r²SCAN gives a vanadium-on-W substitution (next to 2 Se and 4 Te) in a sheet of W2SeTe3 (site fraction 1/12) (remark: doubtful) a workfunction of 5.13 eV.
HSE predicts that the (100) surface of Ga5P3As2 [Imm2] (7.8 Å film) has a calculated minimum direct band gap of 1.842 eV. When GaP0.6As0.4 (alloy, F-43m) is measured, the smallest direct gap is 2.16 eV (polycrystal, 1e+17 carriers per cm³, 300 K, electroreflectance).
HSE gives LaNb3O9(1 1 0) [C2/m] (terminated by 2 O (out of NbO2) over Nb (out of NbO2) and O, from the bulk band edges) a valence band maximum below the vacuum level of 9.21 eV.
r²SCAN gives Hf2ZrGa3Al6 [Fmmm] (at 6 GPa) a density of states within about 0.4 eV of the Fermi energy of 0.280 states/eV per atom.
r²SCAN gives Rh5Si3 [Pbam] a shortest Rh–Si bond length of 2.33 Å.
r²SCAN gives Rb3Pu2O7 [I4/mmm] an average volume per atom of 17.4 A^3/atom.
r²SCAN predicts that SrGe2I6 [C2/m] (+2% biaxial strain parallel to (001)) (remark: doubtful) has a hole eff. mass (directional harmonic avg.) of 0.901 m_0.
r²SCAN gives Mn5Pd6Zn [Immm] a V_zz at the Zn nucleus of -0.93 ×10²¹ V/m², a quadrupole asymmetry parameter for zinc of 0.15, a modulus of the zinc nuclear quadrupole coupling e²Qq/h of 2.74 MHz and a maximum zinc nuclear quadrupole resonance (NQR) frequency of 0.817 MHz.
r²SCAN+rVV10 predicts that Cs4Tl3AgBr8 [R-3m] has an E_hull of 79 meV/atom, an atomization energy per atom of 2.94 eV atom⁻¹, a theoretical density of 5.04 g cm⁻³ and a formation energy E_f calculated with spin–orbit coupling (SOC) of -1.334 eV atom⁻¹.
r²SCAN+rVV10 gives Ta2C (0001) on top of BaSi2O5 (100) (remark: this method failed a lab check: work of separation) a W_sep of 0.30 J/m2.
r²SCAN gives valentinite (Sb2O3) a CBM effective mass of 0.58 m_0.
r²SCAN gives RbAg3Au2 [Cmcm] an average volume per atom of 24.1 A^3/atom.
HSE gives CoAg3Au3In5 [P3m1] a formation enthalpy of -0.02 eV atom⁻¹.
r²SCAN gives LaMgCu2 [Pmmn] a V_zz at the La nucleus of 0.36 ×10²¹ V/m², a quadrupole asymmetry parameter for lanthanum of 0.73, a modulus of the lanthanum nuclear quadrupole coupling e²Qq/h of 1.77 MHz, a maximum lanthanum nuclear quadrupole resonance (NQR) frequency of 0.358 MHz, a V_zz at the Mg nucleus of 1.60 ×10²¹ V/m² and a quadrupole asymmetry parameter for magnesium of 0.84.
r²SCAN predicts that ScZrCr4 [I-4m2] has a ħω_p (intraband, unscreened) of 2.54 eV, a smallest principal Drude plasma energy ħω_p of 2.15 eV, an energy of the lowest-lying plasmon of 11.17 eV, a total solar absorptance of an opaque surface of 45 %, a daylight transmission at 10 nm thickness of 23 % and a width of the hyperbolic frequency range of 0.00 eV.
r²SCAN gives LiBaN2 [Amm2] a calculated minimum vertical gap between the valence and conduction bands of 0.23 eV.
r²SCAN gives TaCoAu [Cmcm] (remark: With all its spins parallel, the crystal lies 28 meV per spin above this order in r2SCAN, which is far more than in the model. So its spins don't follow the model, and none of these values can be relied on) a Curie–Weiss θ of 273 K.
r²SCAN gives NbRh3 [P63/mmc] an interband contribution to ε_2 at 3 eV of 38 and an interband contribution to ε_2 at 5 eV of 10.
r²SCAN predicts that monoclinic PrAl3(BO3)4 (remark: without LO-TO splitting) has a highest optical phonon frequency at Γ of 1412 cm-1.
r²SCAN predicts that LiAcOS [P4/nmm] has a m_e* (DOS) of 0.57 m_0, a 300 K effective density of conduction-band states N_C of 1.1e+19 per cm³, an energy difference between the first and second conduction bands of 0.46 eV, a valence-band hole effective mass of 1.9 m_0, a density-of-states mass m_d* for holes of 3.3 m_0 and a VB effective density of states at 300 K of 1.5e+20 per cm³.
r²SCAN gives Na4CeSc3Se8 [R-3m] an E_hull of 25 meV/atom, an atomization energy per atom of 4.39 eV atom⁻¹ and a theoretical density of 4.27 g cm⁻³.
r²SCAN+U gives CdZnCo2F8 [Cmmm] (at 300 K) a 50% thermal conductivity accumulation frequency at 100 nm grain size of 82 cm-1 and a 90% thermal conductivity accumulation frequency at 100 nm grain size of 221 cm-1.
r²SCAN gives Eu(OH)I [C2/m] a constant-volume specific heat capacity at 298 K of 0.268 J g⁻¹ K⁻¹.
r²SCAN+rVV10 gives BaAgTeF [P4/nmm] a m_e* (DOS) of 0.31 m_0, a 300 K effective density of conduction-band states N_C of 4.4e+18 per cm³, an energy difference between the first and second conduction bands of 0.16 eV, a valence-band hole effective mass of 0.69 m_0, a density-of-states mass m_d* for holes of 2.5 m_0 and a VB effective density of states at 300 K of 9.6e+19 per cm³.